Simulation summary

When NpTa4O12 (No. 139) is calculated with r2SCAN meta-GGA, the magnetisation is 0.15 T. When Y2Pt3Al9 (No. 15) is calculated with r2SCAN meta-GGA, the magnetisation is 0.048 T and the spin polarisation at Fermi level is 76 %. When Rb2AmCl5 (No. 62) is calculated with r2SCAN+rVV10, the magnetisation is 0.30 T. We ran r2SCAN meta-GGA on Fe14ZnGa (Cmmm) and found that its magnetisation is 2.22 T and its spin polarisation at Fermi level is -37 %. We ran r2SCAN meta-GGA on KCa3(CO3)4 (No. 155) and found that its magnetisation is 0.043 T and its spin polarisation at Fermi level is -100 %. When Na2UTi2Te6 (No. 12) is calculated with r2SCAN+rVV10, the magnetisation is 0.14 T and the spin polarisation at Fermi level is 100 %. We ran r2SCAN meta-GGA on Zr2CoRu5B2 (No. 127) and found that its magnetisation is 0.27 T and its spin polarisation at Fermi level is 14 %. When iron monoaluminide (FeAl) (No. 166) is calculated with r2SCAN meta-GGA, the magnetisation is 1.02 T and the spin polarisation at Fermi level is -72 %.